First-principles data

compound; space group; method; result
cubic NiGaAs; #216; r2SCAN+rVV10; "unit cell volume 181.4 Å³; number of formula units Z 4"
rhombohedral CuGaO₃; #148; r²SCAN; unit cell volume (hexagonal axes, 30 atoms) 287.7 Å³
orthorhombic GaAl₇N₈; #65; PET-OMat-S (machine-learned potential); "unit cell volume 274.8 Å³; number of atoms in the cell 32"
orthorhombic MnAl; #63; PET-OMat-S (machine-learned potential); "unit cell volume 109.8 Å³; number of formula units Z 4"
Y2Co3Ru3B4; P6/mmm; r²SCAN; "unit cell volume 143.3 Å³; number of atoms in the cell 12; volume per atom 11.94 Å³"
trigonal ScAlCO; #164; r2SCAN+rVV10; "unit cell volume (8 atoms) 94.16 Å³; volume per atom 11.77 Å³"
tetragonal Fe₆CoNi₅; #123; MEAM (force field); unit cell volume (Z = 1) 138.0 Å³
ScZrMnCo; P4mm; PBEsol; "unit cell volume (4 atoms) 61.13 Å³; volume per atom 15.28 Å³"
rhombohedral LaYSc₂O₆; #155; SevenNet-0 (machine-learned potential); "unit cell volume (hexagonal axes) 396.5 Å³; number of atoms in the cell 30"
hcp Ag; #194; SCC-DFTB (tight binding); "unit cell volume (2 atoms) 38.54 Å³; volume per atom 19.27 Å³"
rhombohedral Y₃LuO₆; #146; MACE-MPA-0+D3(BJ) (machine-learned potential); "unit cell volume (hexagonal axes) 429.5 Å³; number of atoms in the cell 30; volume per atom 14.32 Å³"
orthorhombic MgZn₂O₃; #44; SevenNet-0 (machine-learned potential); "unit cell volume (12 atoms) 148.6 Å³; volume per atom 12.38 Å³"
triclinic Zr₂₄AsO₄₇; #1; PBEsol; unit cell volume (72 atoms) 843.8 Å³
orthorhombic Sr₂HfTiO₆; #38; r²SCAN; "unit cell volume 261.1 Å³; number of atoms in the cell 20"
GaAs; -; PBE+D3(BJ); "unit cell volume 185.4 Å³; number of atoms in the cell 8"
tetragonal MgCdZn₂Te₄; #82; r²SCAN; "unit cell volume 502.2 Å³; number of atoms in the cell 16"